Simulation summary

Compound; Space group; Case; Method; Remark; Result
Sc₂ZrN₃; P6₃/mmc; -; r2SCAN; -; "shear elastic modulus 164 GPa; Young's modulus 397 GPa"
C₁₀H₈N₂; P2₁/c; -; rVV10; doubtful; direction-averaged hole mass m_h (harmonic mean) 3.937 m0
Zr₃SSe₅; P31m; 2D form, number of layers: 1; PET-MAD-S 1.6+D3(BJ) (machine-learned potential); -; cleavage energy 0.34 J/m2
TaW3Se8; P-6m2; -0.8% biaxial strain in the (0001) plane; r2SCAN+rVV10; -; volume 20.9 Å3/atom
NiAu₂GaO₆; C2/c; -; r2SCAN+U; -; "E_above_hull 113 meV/atom; density 9.12 g/cc; formation energy per atom including spin-orbit coupling -0.828 eV per atom"
ordered SnS₀.₇₅Se₀.₅Te₀.₇₅; P3m1; neutral S antisite on the Sn site (SSn) (site 1 of 4), 36-atom supercell, referenced to the pure elements; vdW-DF; doubtful: it includes the strain energy of another functional's geometry; defect formation enthalpy ΔH_f 0.83 eV
K₂CaCl₆; C2/m; -; r2SCAN+rVV10; -; energy spacing of the two uppermost valence bands 0.00 eV
CaGaGe; P6₃/mmc; conduction electrons; HSE06 + spin-orbit coupling; -; "Seebeck coefficient α for a doping density of 1e+18/cm³ at 900 K -43 μV K⁻¹; Seebeck coefficient α for a doping density of 1e+19/cm³ at 900 K -43 μV K⁻¹; Seebeck coefficient α for a doping density of 1e+20/cm³ at 900 K -44 μV K⁻¹; Seebeck coefficient α for a doping density of 1e+21/cm³ at 900 K -45 μV K⁻¹"
Mg6AgGa3; P21/m; (113) surface; r2SCAN; -; vacuum work function 3.84 eV
Nb₃Al₂C (110)/Ru (0001) stack; -; -; r2SCAN+rVV10; -; "interface separation energy 4.41 J/m2; shortest interatomic distance across the interface 2.35 Å; CPD -1.15 eV"
NiGe (nickel germanide); P2₁3; -; MACE-MPA-0 (machine-learned potential); -; lowest optical-branch frequency at the BZ center (negative for an imaginary mode) 91.88 cm⁻¹
beta-gallia; -; S–F defect pair (SO–FO); r2SCAN; "the host may rearrange around F_O–S_O(+5); F_O–S_O(+5) may not be converged; S_O(+4) may not be converged; the host may rearrange around S_O(+4)"; association energy ((F_O-S_O)••••• formed from F_O• + S_O••••, positive if bound) -1.02 eV
alpha-bismuth niobate; -; at T = 600 K; r2SCAN; -; "cutoff frequency for 50% of the phonon heat transport 71 cm⁻¹; cutoff frequency for 90% of the phonon heat transport 470 cm⁻¹"
ordered Mg₀.₅Hg₀.₂₅Cd₀.₂₅S; I4̄2m; -; r2SCAN; -; "shear elastic modulus 18 GPa; Young's modulus 49 GPa"
Ag₂(HF)₂(HF₂)F₂; C2/c; -; r2SCAN; -; "valence band effective density of states N_v at 300 K 5.7e+20 cm⁻³; splitting between the top valence band and the next same-spin band 0.00 eV; energy distance to the opposite-spin VBM 0.30 eV"
HfTaAs; Pnma; -; r2SCAN; -; product of resistivity and electron mean free path along the least favourable axis 24.4 ×10⁻¹⁶ Ω m²
Co2NiRu5; I4/mmm; -; SevenNet-0 (machine-learned potential); -; bulk modulus K 245 GPa
V₆GaSb; Amm2; -; r2SCAN; -; volume 14.3 Å3/atom
Cs2Ca3I8; C2/m; -; HSE06; -; calculated band gap E_g 4.97 eV
GaPaS₄; I4₁/amd; -; r2SCAN + spin-orbit coupling; -; band gap E_g including spin-orbit coupling (r2SCAN) 1.09 eV
Y₂(SO₄)₃ (yttrium sulphate); R3̄c; -; r2SCAN; -; electron effective mass 6.00 m0
Co₇₅P₁₃Fe₁₂ metallic glass; -; -; r2SCAN; "a learned potential made the glass; some cells are partly ordered"; "constant-volume specific heat (harmonic approximation, 100 K) 0.237 kJ/(kg K); constant-volume specific heat (harmonic approximation, 150 K) 0.325 kJ/(kg K); constant-volume specific heat (harmonic approximation, 200 K) 0.372 kJ/(kg K); constant-volume specific heat (harmonic approximation, 250 K) 0.398 kJ/(kg K); constant-volume specific heat (harmonic approximation, 300 K) 0.414 kJ/(kg K); constant-volume specific heat (harmonic approximation, 400 K) 0.430 kJ/(kg K)"
Tl2HfW3O12; R-3m; -; r2SCAN; -; calculated SOC-corrected minimum direct gap 3.02 eV
Na₂Te₂O₅ (sodium ditellurite); C2/c; Na antisite on the Te site (NaTe), Wyckoff position 8f (0.06, 0.5, 0.18), at the chemical potential limit most favorable to the defect; r2SCAN with HSE06 band edges; further charges may be stable; defect formation enthalpy with the Fermi energy at midgap 1.60 eV
CuCoSnS₄; Imma; -; r2SCAN; -; "stiffness coefficient c11 171 GPa; stiffness coefficient c12 45.0 GPa; stiffness coefficient c13 68.5 GPa; stiffness coefficient c22 169 GPa; stiffness coefficient c23 71.0 GPa; stiffness coefficient c33 154 GPa"
Ba₂AlBiO₆; Fm3̄m; in the Ba₂ScBiO₆ lattice; revM06; -; calculated minimum vertical band gap 2.317 eV
YCu₅Al₇; Imm2; -; r2SCAN; -; "real part of the dielectric constant at a wavelength of 633 nm 2.0; ε″(633 nm) 34"
Cu₂MgSiSe₄(103) slab; I4̄2m; Se termination above Si, from the bulk band edges; r2SCAN; -; surface EA 3.98 eV
CuMg₁₄AlO₁₆; P4/mmm; -; r2SCAN shifted to the HSE06 gap; -; "ordinary refractive index at 589 nm 1.72; refractive index n_c at 589 nm 1.73"
Y4CuO7; C2/m; -; r2SCAN; -; bulk modulus K 143 GPa
Y2Mg3Cu2; C2/m; -; r2SCAN; -; "C_abs/V of a small sphere in water (400–700 nm) 26 μm²/μm³; C_abs/V of a small sphere in water (700–1350 nm) 4.9 μm²/μm³"
Ba₂CaP₂; P2₁/c; -; r2SCAN+rVV10; -; "bulk-to-shear modulus ratio 2.44; longitudinal elastic wave velocity (v_l) 3.84 km s⁻¹; v_t 1.98 km s⁻¹; Debye velocity 2.21 km s⁻¹; Debye temperature T_D 205 K; theoretical minimum κ_L 0.42 W/m·K"